ZrNbAl3Ga (space group R3m) was studied in PET-MAD-S 1.6 (machine-learned potential), where its unit cell volume (hexagonal axes) equals 292.8 Å³ and its number of atoms in the cell equals 18.

monoclinic BaSnO$_2$ (space group No. 14) was studied in SevenNet-l3i5 (machine-learned potential), where its unit cell volume (16 atoms) equals 329.7 Å³.

Within r²SCAN, MgBe4CN2 (space group R-3m) is found to have a unit cell volume (hexagonal axes) of 174.5 Å³ and a number of atoms in the cell of 24.

monoclinic tellurium dioxide (TeO$_2$) (space group No. 5) was studied in PBEsol, where its unit cell volume (12 atoms) equals 178.6 Å³.

orthorhombic Hg$_2$Cd$_2$Se$_2$TeS (space group No. 35) was studied in MACE-MPA-0+D3(BJ) (machine-learned potential), where its unit cell volume equals 475.7 Å³ and its number of formula units Z equals 2.

Within PET-OMat-S (machine-learned potential), tetragonal PdCuSn (space group No. 129) is found to have a unit cell volume (6 atoms) of 103.2 Å³.

GdFe2Si2 (space group I4/mmm) was studied in r2SCAN+rVV10, where its unit cell volume (Z = 2) equals 156.3 Å³ and its volume per atom equals 15.63 Å³.

Within r2SCAN+rVV10, monoclinic La$_2$GeTe$_4$ (space group No. 11) is found to have a unit cell volume (Z = 2) of 506.4 Å³.

rhombohedral ordered Cd$_{0.2}$Hg$_{0.4}$Zn$_{0.4}$Se (space group No. 160) was studied in r²SCAN, where its unit cell volume (hexagonal axes, 30 atoms) equals 797.4 Å³.

Within r²SCAN, Mo2OsB2 (space group P4/mbm) is found to have a unit cell volume of 111.0 Å³ and a number of formula units Z of 2.

Within PBE+D3(BJ), trigonal Sn$_5$S$_7$Se$_3$ (space group No. 156) is found to have a unit cell volume of 351.5 Å³ and a number of formula units Z of 1.

hexagonal Ir$_2$RhCo$_9$ (space group No. 189) was studied in PBE, where its unit cell volume (Z = 1) equals 144.4 Å³ and its volume per atom equals 12.04 Å³.

Within r²SCAN, LiHf4Ta14Re16Bi4 (space group Amm2) is found to have a unit cell volume (Z = 2) of 1438 Å³.

Within MACE-MPA-0 (machine-learned potential), Zr2MoN3 (space group C2/m) is found to have a unit cell volume (Z = 4) of 277.5 Å³ and a volume per atom of 11.56 Å³.

Within EAM (force field), tetragonal Cu$_3$Al (space group No. 139) is found to have a unit cell volume of 97.82 Å³ and a number of formula units Z of 2.

monoclinic PtCo$_3$Ni (space group No. 8) was studied in r²SCAN, where its unit cell volume (10 atoms) equals 119.3 Å³.

orthorhombic Cd$_2$HgS$_3$ (space group No. 44) was studied in Stillinger-Weber (force field), where its unit cell volume equals 299.2 Å³ and its number of atoms in the cell equals 12.

cubic V$_4$Co$_4$SiGe$_3$ (space group No. 215) was studied in LDA, where its unit cell volume equals 156.1 Å³ and its number of formula units Z equals 1.

chalcopyrite cadmium germanium arsenide was studied in PET-MAD-S 1.6 (machine-learned potential), where its unit cell volume equals 404.3 Å³ and its number of atoms in the cell equals 16.

hexagonal Tl$_3$TaSe$_2$ (space group No. 187) was studied in r2SCAN+rVV10, where its unit cell volume (6 atoms) equals 148.3 Å³.

monoclinic Mo$_2$O$_4$(SO$_4$) (space group No. 4) was studied in r2SCAN+U, where its unit cell volume (Z = 4) equals 622.6 Å³ and its volume per atom equals 14.15 Å³.

Within r2SCAN+rVV10, ReO3F (space group Cmc21) is found to have a unit cell volume (Z = 4) of 250.6 Å³ and a volume per atom of 12.53 Å³.

monoclinic Ca$_2$LaYGa$_4$Ge$_4$ (space group No. 12) was studied in PBEsol, where its unit cell volume equals 526.7 Å³ and its number of atoms in the cell equals 24.

CsCl-type PdCu was studied in r²SCAN, where its unit cell volume equals 26.46 Å³ and its number of formula units Z equals 1.